First-principles data

magnesium tin nitride (I-42d), lithium at the magnesium position (LiMg) by r2SCAN with HSE06 band edges -> no-phonon line energy for electron trapping by the defect in charge state 0 1.35 eV, lattice relaxation energy for electron capture by the 0 charge state 0.53 eV, mean phonon energy of the q → q − 1 electron-capture transition with q = 0 49 meV, lower bound on the HR factor for electron capture at charge 0 10.9, classical barrier height Eb for radiationless electron capture at defect charge 0 0.32 eV, emission peak energy for radiative electron capture in charge state 0 0.82 eV
monoclinic HfO2 (P21/c), interstitial K by HSE06 (remark: further charges may be stable) -> E_ZPL (hole capture, initial charge 0) 5.18 eV, Franck–Condon relaxation energy on hole trapping by the 0 charge state 0.60 eV, mean phonon energy Eph for capture of a hole by the 0 charge state 69 meV, Huang–Rhys factor (lower bound) for hole capture in the 0 charge state 8.7, classical activation barrier to radiationless hole capture at a centre of charge 0 8.78 eV, emission peak energy for radiative hole capture in charge state 0 4.58 eV
Te4O9 (R-3), vacant oxygen site (VO), 18f lattice site located at 0.02, 0.17, 0.26 by r2SCAN+rVV10 with HSE06 band edges (remark: further charges may be stable) -> no-phonon line energy for electron trapping by the defect in charge state +2 1.85 eV, lattice relaxation energy for electron capture by the +2 charge state 1.22 eV, mean phonon energy of the q → q − 1 electron-capture transition with q = +2 53 meV, lower bound on the HR factor for electron capture at charge +2 23.2, classical barrier height Eb for radiationless electron capture at defect charge +2 0.08 eV
2H-tungsten(IV) selenide, phosphorus interstitial (P_i) by HSE06 -> no-phonon line energy for electron trapping by the defect in charge state 0 1.10 eV, lattice relaxation energy for electron capture by the 0 charge state 0.07 eV, emission peak energy for radiative electron capture in charge state 0 1.03 eV, free-to-bound emission linewidth at 300 K (electron capture in charge state 0) 0.15 eV
SrZn2As2 (P-3m1), oxygen at the arsenic position (OAs) by r2SCAN with HSE06 band edges -> E_ZPL (hole capture, initial charge 0) 0.95 eV, Franck–Condon relaxation energy on hole trapping by the 0 charge state 0.64 eV, mean phonon energy Eph for capture of a hole by the 0 charge state 18 meV, Huang–Rhys factor (lower bound) for hole capture in the 0 charge state 36.6, classical activation barrier to radiationless hole capture at a centre of charge 0 0.04 eV
C22H24N4O4Zn (P-1), vacant hydrogen site (VH), Wyckoff position 2i (0.35, 0.5, 0.93) by r2SCAN+rVV10 with HSE06 band edges -> E_ZPL (hole capture, initial charge 0) 1.93 eV
Sc2O2S (P63/mmc), N on S's site by r2SCAN with HSE06 band edges -> no-phonon line energy for electron trapping by the defect in charge state 0 2.04 eV, lattice relaxation energy for electron capture by the 0 charge state 0.92 eV, mean phonon energy of the q → q − 1 electron-capture transition with q = 0 45 meV, lower bound on the HR factor for electron capture at charge 0 20.3, classical barrier height Eb for radiationless electron capture at defect charge 0 0.34 eV, emission peak energy for radiative electron capture in charge state 0 1.12 eV
ordered Mg0.5Zn0.5S (Pmc21), neodymium at the zinc position (NdZn) by r2SCAN with HSE06 band edges (remark: further charges may be stable) -> E_ZPL (hole capture, initial charge 0) 3.41 eV, Franck–Condon relaxation energy on hole trapping by the 0 charge state 0.38 eV, mean phonon energy Eph for capture of a hole by the 0 charge state 34 meV, Huang–Rhys factor (lower bound) for hole capture in the 0 charge state 11.0, classical activation barrier to radiationless hole capture at a centre of charge 0 6.09 eV, emission peak energy for radiative hole capture in charge state 0 3.04 eV
BaMo4O8(PO4)2 (I-42m), niobium at the molybdenum position (NbMo) by r2SCAN with HSE06 band edges -> E_ZPL (hole capture, initial charge -1) 2.24 eV, Franck–Condon relaxation energy on hole trapping by the -1 charge state 1.07 eV, mean phonon energy Eph for capture of a hole by the -1 charge state 62 meV, Huang–Rhys factor (lower bound) for hole capture in the -1 charge state 17.3, classical activation barrier to radiationless hole capture at a centre of charge -1 0.31 eV, emission peak energy for radiative hole capture in charge state -1 1.16 eV
NaSmSe2 (R-3m), Zr on Sm's site by r2SCAN+rVV10 with HSE06 band edges (remark: further charges may be stable) -> E_ZPL (hole capture, initial charge 0) 2.04 eV, Franck–Condon relaxation energy on hole trapping by the 0 charge state 0.30 eV, mean phonon energy Eph for capture of a hole by the 0 charge state 22 meV, Huang–Rhys factor (lower bound) for hole capture in the 0 charge state 13.6, classical activation barrier to radiationless hole capture at a centre of charge 0 2.56 eV, emission peak energy for radiative hole capture in charge state 0 1.75 eV
bixbyite lanthanum sesquioxide, magnesium at the lanthanum position (MgLa), at (0, 0, 0), Wyckoff 8a by r2SCAN with HSE06 band edges -> no-phonon line energy for electron trapping by the defect in charge state 0 3.93 eV, lattice relaxation energy for electron capture by the 0 charge state 1.41 eV, mean phonon energy of the q → q − 1 electron-capture transition with q = 0 47 meV, lower bound on the HR factor for electron capture at charge 0 29.8, emission peak energy for radiative electron capture in charge state 0 2.53 eV
hafnium molybdate (P-31c), vacant oxygen site (VO), Wyckoff position 12i (0.16, 0.5, 0.13) by r2SCAN+rVV10 with HSE06 band edges (remark: further charges may be stable) -> E_ZPL (hole capture, initial charge +1) 3.16 eV, Franck–Condon relaxation energy on hole trapping by the +1 charge state 1.26 eV, mean phonon energy Eph for capture of a hole by the +1 charge state 85 meV, Huang–Rhys factor (lower bound) for hole capture in the +1 charge state 14.9, classical activation barrier to radiationless hole capture at a centre of charge +1 0.71 eV, emission peak energy for radiative hole capture in charge state +1 1.90 eV